Simulation summary

crystal	symmetry	theory	result
CaLa2Ni4Ga2	C2/m, no. 12	DFT-PBEsol	volume of the unit cell (18 atoms) 336.5 Å³
KLiAl2I8	P-3, no. 147	r2SCAN+rVV10	cell volume 462.2 Å³; number of formula units Z 1
Ag2PbBr4	C2/m	DFT (r2SCAN)	unit-cell volume 442.9 Å³; number of formula units Z 2
Y3AlN	Pm-3m, no. 221	DFT (LDA)	unit cell volume (Z = 1) 102.4 Å³
NaHg3	Pm-3m	PET-MAD-S 1.6 (machine-learned potential)	conventional cell volume 99.05 Å³; number of atoms in the cell 4
Fr2NiF4	I4/mmm, no. 139	PET-MAD-S 1.6 (machine-learned potential)	volume of the unit cell (Z = 2) 349.0 Å³
TaTe2	Cmc2_1, no. 36	optB86b-vdW	conventional cell volume (36 atoms) 955.8 Å³
TiAlO3	R32, no. 155	SevenNet-0 (machine-learned potential)	volume of the unit cell (hexagonal axes, 30 atoms) 291.4 Å³
ZnSiF6	Fm-3m, no. 225	DFT-PBEsol	unit cell volume 408.4 Å³; number of atoms in the cell 32; volume per atom 12.76 Å³
NaTlCl2	Fd-3m, no. 227	r2SCAN+rVV10	cell volume V 1708 Å³; number of atoms in the cell 64
Mg2GeSiO6	R3, no. 146	SevenNet-0 (machine-learned potential)	conventional cell volume (hexagonal axes) 287.6 Å³; number of atoms in the cell 30; volume per atom 9.587 Å³
VPt	P4/nmm	hybrid DFT (HSE06)	unit cell volume 57.07 Å³; number of atoms in the cell 4; volume per atom 14.27 Å³
SnGe3O8	C2	DFT-PBE	unit-cell volume 391.1 Å³; number of formula units Z 2; volume per atom 16.29 Å³
Ba8Sr6Ir	R-3	DFT (r2SCAN)	unit cell volume (hexagonal axes, 45 atoms) 2635 Å³; volume per atom 58.55 Å³
KNbBr6	Cm, no. 8	r2SCAN+rVV10	volume of the conventional unit cell (Z = 2) 537.4 Å³
ScFeRuP2	I-4m2, no. 119	DFT (r2SCAN)	unit-cell volume (10 atoms) 137.3 Å³; volume per atom 13.73 Å³